Calculated properties

YScO3 (space group No. 62), temperature: 300
functional: Boltzmann equation in PET-MAD, on a structure that the potential relaxed and DFT didn't
directionally averaged lattice contribution to the thermal conductivity at 300 K (MLFF + BTE): 4.52 W/(m·K)
phonon thermal conductivity in the direction of highest conductivity at 300 K from Boltzmann transport calculations with an ML potential: 5.02 W/(m·K)
lowest principal lattice thermal conductivity (LTC) at 300 K from a phonon BTE calculation with a machine learning potential (MLP): 3.74 W/(m·K)
highest-to-lowest directional ratio of lattice thermal conductivity κl at 300 K obtained by solving the BTE with a machine learning potential (MLP): 1.34
isotopically pure mean κL at 300 K (MLIP, BTE): 4.52 W/(m·K)
average phonon broadening relative to mode frequency at 300 K from the BTE with a machine-learning force field: 2.74 %
expt.: YScO3 (cubic sesquioxide, Ia-3): thermal conductivity = 4.1 W/(m K) (single crystal, undoped)

Cu3FeTa3O12 (space group R-3), temperature: 300
functional: Boltzmann equation in PET-OMat, on a structure that the potential relaxed and DFT didn't
remark: without scattering by spins
directionally averaged lattice contribution to the thermal conductivity at 300 K (MLFF + BTE): 8.13 W/(m·K)
phonon thermal conductivity in the direction of highest conductivity at 300 K from Boltzmann transport calculations with an ML potential: 9.21 W/(m·K)
lowest principal lattice thermal conductivity (LTC) at 300 K from a phonon BTE calculation with a machine learning potential (MLP): 7.59 W/(m·K)
highest-to-lowest directional ratio of lattice thermal conductivity κl at 300 K obtained by solving the BTE with a machine learning potential (MLP): 1.21
isotopically pure mean κL at 300 K (MLIP, BTE): 8.18 W/(m·K)
a-axis lattice thermal conductivity at 300 K (BTE, machine-learned potential): 7.59 W/(m·K)

Al3SbTe3 (space group No. 38), temperature: 300
functional: Boltzmann equation in PET-MAD, on a structure that the potential relaxed and DFT didn't
directionally averaged lattice contribution to the thermal conductivity at 300 K (MLFF + BTE): 7.94 W/(m·K)
phonon thermal conductivity in the direction of highest conductivity at 300 K from Boltzmann transport calculations with an ML potential: 11.45 W/(m·K)
lowest principal lattice thermal conductivity (LTC) at 300 K from a phonon BTE calculation with a machine learning potential (MLP): 5.31 W/(m·K)
highest-to-lowest directional ratio of lattice thermal conductivity κl at 300 K obtained by solving the BTE with a machine learning potential (MLP): 2.15
isotopically pure mean κL at 300 K (MLIP, BTE): 8.34 W/(m·K)
average phonon broadening relative to mode frequency at 300 K from the BTE with a machine-learning force field: 0.60 %

CrSnAsO6 (space group No. 149), temperature: 300
functional: Boltzmann equation in PET-OMat, on a structure that the potential relaxed and DFT didn't
directionally averaged lattice contribution to the thermal conductivity at 300 K (MLFF + BTE): 22.44 W/(m·K)
phonon thermal conductivity in the direction of highest conductivity at 300 K from Boltzmann transport calculations with an ML potential: 22.65 W/(m·K)
lowest principal lattice thermal conductivity (LTC) at 300 K from a phonon BTE calculation with a machine learning potential (MLP): 22.02 W/(m·K)
highest-to-lowest directional ratio of lattice thermal conductivity κl at 300 K obtained by solving the BTE with a machine learning potential (MLP): 1.03
isotopically pure mean κL at 300 K (MLIP, BTE): 22.88 W/(m·K)
average phonon broadening relative to mode frequency at 300 K from the BTE with a machine-learning force field: 0.80 %